compound	symmetry	functional	result
Ta3NbC4	Cmmm	r²SCAN	energy above hull (E_hull) 9 meV/atom; cohesion energy 8.27 eV/atom; density of states at the Fermi energy 0.31 per eV per atom; Sommerfeld parameter γ from the bare DOS at E_F 5.76 mJ/(mol K²); calculated density 12.74 g/cm³; ΔE_f with SOC -0.672 eV/atom
Cu4CaP3	P4/mmm, no. 123	r²SCAN	energy above hull (E_hull) 0.0 meV/atom; cohesion energy 3.95 eV/atom; density of states at the Fermi energy 0.27 per eV per atom; Sommerfeld parameter γ from the bare DOS at E_F 5.12 mJ/(mol K²); calculated density 5.48 g/cm³